| Formula | Space group | System | Method | Result |
|---|---|---|---|---|
| Sb3TeI4Cl3 | No. 156 | - | r2SCAN+rVV10 | calculated layer band gap 2.00 eV; calculated layer least direct gap 2.30 eV |
| RuFeVSi | No. 216 | - | DFT (r2SCAN) | shear modulus 88.0 GPa; Young's modulus 234 GPa; Poisson ratio 0.33; density 8.04 g/cm³; hydrostatic bulk modulus 226 GPa; universal anisotropy index 0.91 |
| CdHg3Te4 | No. 31 | - | r2SCAN+rVV10 | states at Fermi level with spin-orbit coupling 0.00 per eV per atom |
| BeZn2O3 | No. 44 | absolute temperature 600 K | DFT (r2SCAN) | median free path (heat carriers) 28 nm; median speed (heat carriers) 3.3 km/s; median lifetime (heat carriers) 7.3 ps |